Calculated properties

We ran harmonic phonons (r²SCAN+U, with PBE+U's Born charges) on perovskite KNiF3 and found that its mean phonon wavenumber at the r²SCAN+U level is 236 cm^-1, its highest r2SCAN+U phonon frequency is 542 cm^-1, its zero-point energy (r2SCAN+U) is 43.9 meV per atom and its C_V at 298 K (harmonic, r²SCAN+U) is 110.0 J/(mol K). Experimentally, it has a heat capacity of 114.2 J/(mol K) (cubic perovskite, 298 K).